DFT results

crystal, space group, case, theory, result
potassium tin oxide KSnO2, P-1, -, DFT-r2SCAN, ΔH_f -1.71 eV atom⁻¹
copper scandium telluride Cu3Sc4Te8, Imm2, -, r2SCAN+rVV10, mean atoms-in-molecules (AIM) charge on Cu 0.21 e; mean atoms-in-molecules (AIM) charge on Sc 1.66 e; mean atoms-in-molecules (AIM) charge on Te -0.91 e
AuBiOS, Cmme, -, LAK, calculated energy gap 0.00 eV
actinium gallium selenide AcGaSe3, C2/m, -, r2SCAN+rVV10, energy above the convex hull 30 meV/atom; cohesive energy 4.50 eV atom⁻¹; density ρ 6.38 g/cm^3; E_form (SOC) -1.504 eV atom⁻¹
intermetallic MnPt7, I4/mmm, "iron-on-manganese substitution (Fe(Mn)), 1 in 4", DFT-r2SCAN, a-axis length 5.557 Å; lattice constant c 7.834 Å; ⟨d⟩ from the doped site to its 12 NNs 2.758 Å; ΔV/V (per-atom volumes) -0.258 %
hexagonal PtSn, -, -, HSEsol+SOC, D(E) averaged from about 0.2 eV below to about 0.2 eV above E_F 0.295 states/eV per atom; average electron speed at the Fermi level 12.45 10⁵ m/s
zinc titanium nitride ZnTiN2, I-42d, p-type conduction, r2SCAN + SOC, thermopower at 600 K for a doping level of 1e+18 cm⁻³ 737 μV K⁻¹; thermopower at 600 K for a doping level of 1e+19 cm⁻³ 539 μV K⁻¹; thermopower at 600 K for a doping level of 1e+20 cm⁻³ 344 μV K⁻¹; thermopower at 600 K for a doping level of 1e+21 cm⁻³ 169 μV K⁻¹
palladium sulfide Pd4S, P-421c, -1% uniaxial strain along [110], DFT-PBEsol, D(E) averaged from about 0.2 eV below to about 0.2 eV above E_F 0.509 states/eV per atom; E_strain 0.652 meV/atom; longitudinal stress in uniaxial tension (+) or compression (−) -1.447 GPa